compound; symmetry; case; method; result
CsCl-type InPd; -; +3.6% isotropic strain within the (110) plane; PBEsol; "density of states within about 0.2 eV of the Fermi level 0.363 states/eV per atom; energy relative to the unstrained cell 20.70 meV/atom; mean in-plane stress, positive in tension 5.044 GPa"
zirconium niobium selenide (ZrNbSe4); I-4m2, No. 119; [001] axis strained uniaxially by -0.5%; HSE06; density of states within about 0.2 eV of the Fermi level 0.324 states/eV per atom